Computed values

P4/nmm LaOCl(001)/P-6m2 WN(10-10) was studied in r²SCAN+rVV10 (remark: an idealized interface; this method failed its lab check), where its relaxed-ion inverse interface capacitance equals 4.8 m²/F and its relaxed-ion EOT penalty equals 1.6 Å.